Sr3PBr3 (space group Pm-3m), on the lattice of Ca3PBr3 / DFT (PBEsol) (remark: doubtful) / direction-averaged optical dielectric constant: 6.109
HfPt2Cu (space group Pmmn) / r2SCAN meta-GGA / imaginary part of the interband dielectric function at 0.5 eV: 21 / imaginary part of the interband dielectric function at 0.75 eV: 25 / imaginary part of the interband dielectric function at 1 eV: 23 / imaginary part of the interband dielectric function at 1.25 eV: 19 / imaginary part of the interband dielectric function at 1.5 eV: 24 / imaginary part of the interband dielectric function at 2 eV: 20
NaY2OsO6 (space group P21/c, monoclinic), Os-189 Moessbauer spectrometry / r2SCAN meta-GGA / osmium isomer shift δIS (rel. to Ir-189 source): -0.18 mm/s
MoCu2Ni (space group P4/mmm), on the lattice of MoRu2Ni / PBEsol+SOC / net spin moment: 0.67 Bohr magnetons per atom